- zinc-blende ZnSe (space group F-43m), Zr on Zn's site, in the growth that favours it most: r2SCAN with HSE06 band edges (remark: further charges may be stable) formation energy at the VBM for charge state +2 -0.98 eV, formation energy at the VBM for charge state +1 0.37 eV, formation energy at the VBM for charge state 0 2.53 eV
- RhIr2Ga4 (space group #139): r2SCAN plasma frequency 4.81 eV, r.m.s. Fermi speed 5.95 ×10⁵ m/s, product of electrical resistivity ρ and carrier mean free path λ 13.6 ×10⁻¹⁶ Ω m², smallest principal plasma frequency 4.14 eV, max. plasma freq. 5.11 eV, resistivity × MFP along the best axis 12.1 ×10⁻¹⁶ Ω m²
- Ta2V4Ge3C3 (space group #15): r2SCAN cell volume per atom 12.5 A^3/atom
- Ce2Sb (space group #139), (101) slab, top layer Ce, then Ce and Sb and, on the other side, top layer Ce, then Sb: r2SCAN+rVV10 average surface formation energy 1.15 J/m2, average isotropic surface stress (positive = tensile) 0.8 N/m
- Hf3CS3 (space group #11): r2SCAN density of states at the Fermi level with spin-orbit coupling 0.19 per eV per atom, E_coh (SOC) 6.53 eV/atom
- Cu9Zn2Ge (space group #123): WC formation energy from the elements -0.06 eV/atom
- Rb2MnCl2F2 (space group #139): r2SCAN+U valence-band separation E_v1 − E_v2 within the VBM spin channel 0.46 eV
- Pd2SbTe2 (space group #194): r2SCAN+rVV10 Bader volume averaged over Pd sites 18.3 Å^3, Bader volume averaged over Sb sites 21.6 Å^3, Bader volume averaged over Te sites 28.1 Å^3
- CaMnRuGe2 (space group #119), spiral magnetic structure, 120° turn angle: PBEsol magnetization M 0.00 Bohr magnetons per atom
- Ca5Sn2P6 (space group Pbam), at 300 K: r2SCAN phonon thermal conductivity along the a axis 1.8 W/m·K, κ_L along b 1.6 W/m·K, lattice thermal conductivity κ_l in the c direction 3.2 W/m·K
- lakargiite (CaZrO3), (010) slab, top layer O, then Zr, from the bulk band edges: HSE06 surface electron affinity χ 1.34 eV
- Pd5Zn2In (space group #55): r2SCAN Bader volume averaged over Pd sites 16.6 Å^3, Bader volume averaged over Zn sites 11.7 Å^3, Bader volume averaged over In sites 14.6 Å^3
- defect chalcopyrite HgGa2Se4, holes: HSE06 + SOC maximum S²σ/τ at room temperature 9.7 ×10¹⁰ W/(m K² s), maximum S²σ/τ at 600 K 30 ×10¹⁰ W/(m K² s), maximum S²σ/τ at 900 K 47 ×10¹⁰ W/(m K² s)
- BiRh2Te2 (space group P63/mmc): r2SCAN+rVV10 CIE L* 81, a* coordinate in CIELAB color space -1, CIE b* 6, CIELAB chroma 6
- In4BAs2PSb2 (space group #8), (001) in-plane biaxial strain of -2.4%: r2SCAN lowest zone-centre optic mode frequency (negative when imaginary) 32.03 cm⁻¹
- AgF (space group #11): r2SCAN Ag–F nearest-neighbor distance 2.43 Å
- ordered Mg0.8Cd0.2S (space group #156): HSE06 computed bandgap energy 3.22 eV
- Tl6MnCl8 (space group Fm-3m): r2SCAN+U+rVV10 spontaneous magnetization 0.12 T
- Pnma MoO3(100) on P4/nmm SrHBr(001): r2SCAN+rVV10 ideal work of separation 0.114 J/m2, shortest interatomic distance across the interface 2.85 Å, interface dipole (ID) 0.553 eV
- Sr2Rh (space group Fm-3m), (110) surface, ending in half a plane of Sr2Rh over Sr2Rh: r2SCAN vertical relaxation of surface rhodium (negative towards the centre of the slab) -0.40 Å, vertical relaxation of surface strontium (negative towards the centre of the slab) -0.18 Å
- LaIr (space group #62): r2SCAN Fermi-level density of states 0.29 per eV per atom
- Pd6PtGe2 (space group #166): r2SCAN maximum ρλ over the transport axes 26.9 ×10⁻¹⁶ Ω m²
- C10H21NO7 (space group P21): r2SCAN+rVV10 formation energy relative to the convex hull 155 meV per atom, cohesive energy of the solid 4.36 eV/atom, crystallographic density D_x 1.45 g/cc
- SrAlGe (space group P63/mmc): r2SCAN real part of the dielectric function at 633 nm 11, imaginary part of the dielectric constant at a wavelength of 633 nm 10